First-principles data

Crystal & Space group & Theory & Remark & Result \\
\hline
hexagonal lithium perrhenate & P6$_3$mc, hexagonal & DFT-r2SCAN & - & net moment per formula unit 0.00 μB \\
Ta6PtSb & Pm-3 & DFT-r2SCAN & - & total spin moment 1.09 μB/formula unit \\
monoclinic Al$_2$Fe$_6$NbSc$_3$ & Cm, monoclinic & DFT-PBEsol & the magnetic order is undecided & net magnetic moment 5.6 μB/formula unit \\
monoclinic FeCl$_2$·2H$_2$O & C2/m, monoclinic & r²SCAN+U+rVV10 & - & magnetic moment per formula unit 0.00 μB \\
hexagonal EuGe$_2$Mn$_6$Sn$_4$ & P6/mmm, hexagonal & PBE+U & another spin order may be lower & total magnetization 6.6 μB per formula unit \\
cubic AcCu$_3$O$_{12}$Tc$_4$ & Im-3, cubic & DFT-r2SCAN & - & net moment per formula unit 0.00 μB \\
cubic Pd$_{13}$Te$_3$ & Fd-3m, cubic & DFT-r2SCAN & - & net magnetic moment 0.00 μB/formula unit \\
RbAsS2 & No. 9 & rev-vdW-DF2 & - & total spin moment per formula unit 0.00 μB \\
monoclinic tantalum pentafluoride & C2/m, monoclinic & DFT-HSE06 & - & net magnetic moment 0.00 μB/formula unit \\
1T-germanium diiodide & - & optB86b-vdW & - & magnetic moment per formula unit 0.00 μB \\
monoclinic CoCu$_3$NiPt & Cm, monoclinic & DFT-r2SCAN & another spin order may be lower & total spin moment 2.45 μB/formula unit \\
KBiP2S6 & No. 4 & r²SCAN+rVV10 & - & net moment 0.00 μB/formula unit \\
orthorhombic CaCr$_6$Sn & Cmcm, orthorhombic & DFT-r2SCAN & - & net moment per formula unit 0.00 μB \\
tetragonal Mg$_2$Zr & I4/mmm, tetragonal & DFT-r2SCAN & - & total spin moment per formula unit 0.00 μB \\
hexagonal Li$_2$Sm & P6$_3$/mmc, hexagonal & DFT-r2SCAN & 4f moments left out & total magnetic moment 0.00 μB per formula unit \\
trigonal S$_5$TeTiV$_2$ & P3m1, trigonal & r²SCAN+D3(BJ) & another spin order may be lower & net moment per formula unit 1.97 μB \\
tetragonal Co$_2$CrPt$_9$ & P4/mmm, tetragonal & DFT-r2SCAN & - & net moment 0.00 μB/formula unit \\
FeCo3Te8 & R-3 & DFT-PBE & another spin order may be lower & net moment per formula unit 2.11 μB \\
tetragonal As$_4$SiSnZn$_2$ & I-4, tetragonal & HSEsol & - & total magnetization 0.00 μB per formula unit \\
tetragonal AgMnO$_3$ & P4/mbm, tetragonal & r²SCAN+U & - & magnetic moment 0.00 μB per formula unit \\
tetragonal Co$_2$NiTi & P4/mmm, tetragonal & DFT (LDA) & - & net magnetic moment 1.2 μB per formula unit \\
CsY2Te3 & P63/mmc & DFT-PBE & - & net moment per formula unit 0.00 μB \\
monoclinic KLiNi$_2$O$_4$ & C2/m, monoclinic & r²SCAN+U & - & magnetic moment per formula unit 0.00 μB \\
alpha-tin monosulfide & - & optB86b-vdW & - & magnetic moment 0.00 μB per formula unit \\